crystal & symmetry & method & result & expt. \\
\hline
FePt₅ & #12 & DFT-r2SCAN & magnetisation 0.67 T; spin polarisation at Fermi level -21 % & - \\
Y₂Ni₂Pt₅Cu & #127 & DFT-r2SCAN & magnetisation 0.095 T; spin polarisation at Fermi level -44 % & - \\
Ti₃Co₄In & #166 & DFT-r2SCAN & magnetisation 0.32 T; spin polarisation at Fermi level 100 % & - \\
TlBa₂PuF₈ & #119 & r2SCAN+U & magnetisation 0.26 T & - \\
SrIrF₆ & #148 & DFT-r2SCAN & magnetisation 0.091 T & - \\
Mn₁₃Cr₃O₃₂ & #12 & r2SCAN+U & magnetisation 0.99 T & - \\
LaCo₁₂B₆ & #166 & DFT-r2SCAN & magnetisation 0.59 T; spin polarisation at Fermi level -26 % & saturation moment per atom 0.285 μB (5 K, at 5 T) \\
Cr2Mn21C6 & P1 & DFT-r2SCAN & magnetisation 0.12 T; spin polarisation at Fermi level -17 % & - \\
RbSn₂VBr₈ & #2 & r2SCAN+U+rVV10 & magnetisation 0.060 T & - \\
Zr₃Fe₂Rh & #123 & DFT-r2SCAN & magnetisation 0.14 T; spin polarisation at Fermi level 15 % & - \\
CsYbP₂O₇ & #14 & DFT-r2SCAN & magnetisation 0.065 T & - \\
Rb₅Hg₂F₁₂ & #12 & DFT-r2SCAN & magnetisation 0.091 T; spin polarisation at Fermi level -95 % & - \\
Sc8FeGa2 & C2/m & DFT-r2SCAN & magnetisation 0.15 T; spin polarisation at Fermi level 45 % & - \\
KSr₃Cu₄Cl₁₂ & #155 & r2SCAN+U+rVV10 & magnetisation 0.019 T; spin polarisation at Fermi level -100 % & - \\
Hf₄Mn₂In₅ & #10 & DFT-r2SCAN & magnetisation 0.23 T; spin polarisation at Fermi level -16 % & - \\
KZnPuTe3 & Cmcm & r2SCAN+rVV10 & magnetisation 0.29 T & - \\
La₂CuGe₃ & #25 & DFT-r2SCAN & magnetisation 0.037 T; spin polarisation at Fermi level -3 % & - \\
FrCoFeF₆ & #74 & r2SCAN+U & magnetisation 0.16 T & - \\
Rb₄PtO₄ & #87 & DFT-r2SCAN & magnetisation 0.13 T; spin polarisation at Fermi level -100 % & - \\
AcURu₂ & #166 & DFT-r2SCAN & magnetisation 0.079 T; spin polarisation at Fermi level 12 % & - \\
Ni₆PtCu₂ & #12 & DFT-r2SCAN & magnetisation 0.50 T; spin polarisation at Fermi level -69 % & - \\
4H-NbSe2 & P-6m2 & r2SCAN+rVV10 & magnetisation 0.15 T; spin polarisation at Fermi level -64 % & - \\
ZrTaRu₂ & #225 & DFT-r2SCAN & magnetisation 0.058 T; spin polarisation at Fermi level 46 % & - \\
Ca2Co2O5 & Ima2 & r2SCAN+U & magnetisation 0.22 T; spin polarisation at Fermi level -79 % & - \\
Fe₃Ir & #123 & DFT-r2SCAN & magnetisation 2.20 T; spin polarisation at Fermi level -23 % & - \\
La4RuSn3 & Pmm2 & DFT-r2SCAN & magnetisation 0.041 T; spin polarisation at Fermi level -7 % & - \\
V10Ge7 & P-31m & DFT-r2SCAN & magnetisation 0.083 T; spin polarisation at Fermi level -3 % & - \\
CaFeTeO₆ & #163 & r2SCAN+U & magnetisation 0.41 T & - \\
C16H30NiO6 & P-1 & r2SCAN+rVV10 & magnetisation 0.055 T & - \\
K2CuMnS4 & Fddd & DFT-r2SCAN & magnetisation 0.12 T & - \\
EuNiN & #131 & DFT-r2SCAN & magnetisation 1.50 T; spin polarisation at Fermi level 91 % & - \\
C₁₄H₃₀CoN₂O₁₆ & #2 & r2SCAN+U+rVV10 & magnetisation 0.069 T & - \\